| compound | space group | functional | smallest eigenvalue of the electron effective-mass tensor [m_0] | electron effective mass along the heaviest direction [m_0] | electron DOS effective mass [m_0] | electron effective density of states (Nc) at 300 K [cm⁻³] | m_h* [m_0] | m_h* in the lightest direction [m_0] |
|---|---|---|---|---|---|---|---|---|
| AgIn3Sb2Te2 | P-4m2 | HSE06 with spin–orbit coupling | 0.039 | 0.042 | 0.033 | 1.5e+17 | 0.41 | 0.40 |